{"compound": "monoclinic SnSi9", "space_group": "P2/c", "method": "r2SCAN+rVV10", "unit cell volume [Å³]": 425.2, "number of formula units Z": 2}
{"compound": "tetragonal SO2", "space_group": "P4_2/mbc", "method": "HSE06+D3(BJ)", "unit cell volume [Å³]": 335.9, "number of formula units Z": 8}
{"compound": "rhombohedral SnMg4O5", "space_group": "R-3m", "method": "MACE-MPA-0 (machine-learned potential)", "unit cell volume (hexagonal axes) [Å³]": 327.3, "number of atoms in the cell": 30}
{"compound": "monoclinic MnHgF5", "space_group": "P2_1/c", "method": "PBE+U", "unit cell volume [Å³]": 430.9, "number of atoms in the cell": 28}
{"compound": "orthorhombic PtK2S2", "space_group": "Cmc2_1", "method": "r2SCAN+SOC", "unit cell volume [Å³]": 497.9, "number of formula units Z": 4}
{"compound": "trigonal Zr2O", "space_group": "P-3m1", "method": "DFT-PBEsol", "unit cell volume (3 atoms) [Å³]": 47.21}
{"compound": "hexagonal RhMgSi", "space_group": "P-62m", "method": "DFT-r2SCAN", "unit cell volume (9 atoms) [Å³]": 136.2}
{"compound": "triclinic AlGe5", "space_group": "P-1", "method": "DFT-r2SCAN", "unit cell volume (Z = 8) [Å³]": 1091, "volume per atom [Å³]": 22.73}